formula  space group  theory  result
PdAs2  C2/c  PET-OMat-S (machine-learned potential)  unit-cell volume 246.6 Å³; number of formula units Z 4
MoB₄  P6₃/mmc, #194  DFT-LDA  unit-cell volume (Z = 2) 79.77 Å³